DFT results

Compound	Space group	Theory	Result
sodium bifluoride (NaHF₂)	Pnnm, No. 58	r²SCAN	unit cell volume 87.12 Å³; number of formula units Z 2
SnPbGe2Se4	P4/mmm	PBEsol	unit cell volume 198.0 Å³; number of formula units Z 1; volume per atom 24.75 Å³
Ca2RuH6	Fm-3m	MACE-MPA-0 (machine-learned potential)	conventional cell volume (Z = 4) 379.5 Å³; volume per atom 10.54 Å³
AlSi₃C₃N	Pmn2₁, No. 31	r²SCAN	unit-cell volume (Z = 4) 331.5 Å³; volume per atom 10.36 Å³